Compound, Space group, Theory, Result
Au4I3Cl, Cmm2, r2SCAN+rVV10, mh* (DOS) 0.84 m_0; effective valence band density of states (300 K) 1.9e+19 per cm³; energy separation between the two highest valence bands 0.26 eV
C12H12NaO12Yb, C2221, r2SCAN+rVV10, mh* (DOS) 5.6 m_0; effective valence band density of states (300 K) 3.3e+20 per cm³; energy offset ΔE to the next same-spin valence band 0.25 eV; absolute energy difference between the majority- and minority-spin VBMs 0.00 eV
C₅H₈NO₄Tl, "P2₁, #4", r2SCAN+rVV10, mh* (DOS) 5.6 m_0; effective valence band density of states (300 K) 3.4e+20 per cm³; energy separation between the two highest valence bands 0.00 eV
orpiment (As2S3), P21/c, r2SCAN+rVV10, mh* (DOS) 2.1 m_0; effective valence band density of states (300 K) 7.4e+19 per cm³; energy separation between the two highest valence bands 0.11 eV
PdTeI2, P-1, r2SCAN+rVV10, mh* (DOS) 1.2 m_0; effective valence band density of states (300 K) 3.2e+19 per cm³; energy separation between the two highest valence bands 0.08 eV
BaSn₂Cl₆, "C2/m, #12", r2SCAN+rVV10, mh* (DOS) 3.7 m_0; effective valence band density of states (300 K) 1.8e+20 per cm³; energy separation between the two highest valence bands 0.03 eV
NaCo₂(SO₃)₂(OH)·H₂O, "P1̄, #2", r2SCAN+U+rVV10, mh* (DOS) 3.8 m_0; effective valence band density of states (300 K) 1.9e+20 per cm³; energy offset ΔE to the next same-spin valence band 0.04 eV; absolute energy difference between the majority- and minority-spin VBMs 0.07 eV
ramanite-(Cs) (CsB₅O₆(OH)₄·2H₂O), -, r2SCAN+rVV10, mh* (DOS) 8.7 m_0; effective valence band density of states (300 K) 6.4e+20 per cm³; energy separation between the two highest valence bands 0.00 eV
Ra(PF6)2, P1, r2SCAN+rVV10, mh* (DOS) 21 m_0; effective valence band density of states (300 K) 2.4e+21 per cm³; energy separation between the two highest valence bands 0.01 eV
Al(SH)Se, Cm, r2SCAN+rVV10, mh* (DOS) 2.5 m_0; effective valence band density of states (300 K) 9.9e+19 per cm³; energy separation between the two highest valence bands 1.08 eV
NaP15, P-1, r2SCAN+rVV10, mh* (DOS) 5.1 m_0; effective valence band density of states (300 K) 2.9e+20 per cm³; energy separation between the two highest valence bands 0.02 eV
LiAgGaBr₅, "C2/c, #15", r2SCAN+rVV10, mh* (DOS) 6.0 m_0; effective valence band density of states (300 K) 3.7e+20 per cm³; energy separation between the two highest valence bands 0.00 eV